## RbScO2 [P63/mmc]
HSE results
volume of the unit cell (Z = 2): 116.9 Å³

## Mn2Fe3VO8 [Cm]
r²SCAN+U results
volume of the unit cell (Z = 2): 309.1 Å³